Calculated properties

[r²SCAN with HSE06 band edges] rhombohedral In6TeO12 (R-3), vacant Te site (remark: further charges may be stable): (4+/3+) thermodynamic transition level above the valence band edge = 1.04 eV, (4+/3+) thermodynamic transition level below the conduction band edge = 1.83 eV, (3+/−) thermodynamic transition level above the valence band edge = 1.85 eV, (3+/−) thermodynamic transition level below the conduction band edge = 1.02 eV, (−/2−) thermodynamic transition level above the valence band edge = 2.54 eV, (−/2−) thermodynamic transition level below the conduction band edge = 0.33 eV
[HSE06] Sn(SO3)2 (P21/c), O vacancy, site 4e at 0.27 0.16 0.21: (−/2−) thermodynamic transition level above the valence band edge = 3.56 eV, (−/2−) thermodynamic transition level below the conduction band edge = 0.82 eV
[r²SCAN+rVV10 with HSE06 band edges] rhombohedral Tl3SbS3 (R3m), N on the S site (remark: further charges may be stable): (2+/+) thermodynamic transition level above the valence band edge = 0.48 eV, (2+/+) thermodynamic transition level below the conduction band edge = 1.45 eV, (+/−) thermodynamic transition level above the valence band edge = 0.74 eV, (+/−) thermodynamic transition level below the conduction band edge = 1.19 eV
[HSE06] wurtzite AlN (P63mc), Zn on Al's site: (+/0) thermodynamic transition level above the valence band edge = 0.13 eV, (+/0) thermodynamic transition level below the conduction band edge = 5.47 eV, (0/−) thermodynamic transition level above the valence band edge = 0.90 eV, (0/−) thermodynamic transition level below the conduction band edge = 4.70 eV; vs measured: AlN (wurtzite, P63mc): defect level above the valence band 740 meV (film, for Zn, acceptor, photoluminescence)
[r²SCAN with HSE06 band edges] Cu2HgGeSeS3 (Cm), Ni on Cu's site: (+/0) thermodynamic transition level above the valence band edge = 0.68 eV, (+/0) thermodynamic transition level below the conduction band edge = 0.27 eV
[DD-RSH-CAM] rhombohedral lanthanum oxide fluoride, antisite O on the F sublattice (remark: further charges may be stable): (0/−) thermodynamic transition level above the valence band edge = 2.26 eV, (0/−) thermodynamic transition level below the conduction band edge = 5.28 eV
[r²SCAN with HSE06 band edges] monoclinic BIT, O self-interstitial (remark: further charges may be stable): (0/2−) thermodynamic transition level above the valence band edge = 1.86 eV, (0/2−) thermodynamic transition level below the conduction band edge = 1.97 eV
[HSE06] tetragonal LaBiCu2O2S2 (P4mm), Mg on the La site: (0/−) thermodynamic transition level above the valence band edge = 0.02 eV, (0/−) thermodynamic transition level below the conduction band edge = 1.40 eV